With DFT-r2SCAN, we obtain for Ca2CuSi3 [Fmmm] a plasma frequency of 2.01 eV, a rms Fermi velocity of 4.99 ×10⁵ m/s, a resistivity times mean free path of 62.1 ×10⁻¹⁶ Ω m², a lowest plasma frequency of 1.58 eV, a highest plasma frequency of 2.29 eV and a resistivity times mean free path along best axis of 50.0 ×10⁻¹⁶ Ω m².

With r²SCAN with spin–orbit coupling, we obtain for electrons in GeSb2Te4 [Pbam] (remark: The undoped crystal's own electrons and holes change the coefficient by 10 μV/K or more up to 10¹⁸ per cm³ at 300 K, up to 10¹⁹ at 600 K and up to 10²⁰ at 900 K, and the second set's often at heavier doping and lower temperature too. Those values hang on the gap, and on giving electrons and holes the same relaxation time. r2SCAN usually makes a gap too narrow. HSE06 gives these bands a gap of 0.38 eV) a Seebeck coefficient at 300 K (doping 1e+18 per cm³) of -237 μV/K, a Seebeck coefficient at 300 K (doping 1e+19 per cm³) of -233 μV/K, a Seebeck coefficient at 300 K (doping 1e+20 per cm³) of -94 μV/K and a Seebeck coefficient at 300 K (doping 1e+21 per cm³) of -41 μV/K.

Calculations on Mg5HgO6 [P2/m] with DFT-PBEsol yield a static permittivity of 16.2.

With DFT-r2SCAN, we obtain for Ba4Sb2O9 [P63/mmc] an energy above hull of 16 meV/atom, a cohesive energy of 5.06 eV/atom, a density of 5.87 g/cm³ and a formation energy with spin-orbit coupling of -2.464 eV/atom.

With r²SCAN+rVV10, we obtain for gallium bismuthide [C2/m] a nearest neighbours (Ga–Ga) of 2.75 Å and a nearest neighbours (Ga–Bi) of 3.01 Å.

Calculations on AlInO2Cl2 [Pmm2] with DFT (LDA) yield a bulk modulus of 50 GPa.

With DFT-r2SCAN, we obtain for Ca3Au2 [P4/mbm] a bulk modulus of 46 GPa.

With DFT-r2SCAN, we obtain for Ba3ZnIrO6 [C2/c] an energy above hull of 0.0 meV/atom, a cohesive energy of 5.07 eV/atom, a density of 7.44 g/cm³ and a formation energy with spin-orbit coupling of -2.197 eV/atom.

With DFT-r2SCAN, we obtain for ScZrAuIn [P4mm] a bulk modulus of 101 GPa.

Calculations on β-diniobium nitride with r²SCAN+rVV10 yield a density of states within about 0.4 eV of the Fermi level of 0.406 states/eV per atom.

Calculations on Ta3NbAu [P-1] with DFT-r2SCAN yield a width of hyperbolic range of 0.00 eV and a mean interband ε2 from 800 to 2500 nm of 68.

Calculations on SrCuTeO6 [P312] with PBEsol+DMFT yield a largest lasting moment of a d shell in the paramagnet of 0.287 μB and a largest instantaneous moment of a d shell of 0.989 μB.